DFT results

[PBEsol] GaB2N3 (P3m1): unit cell volume = 45.61 Å³, number of formula units Z = 1, volume per atom = 7.601 Å³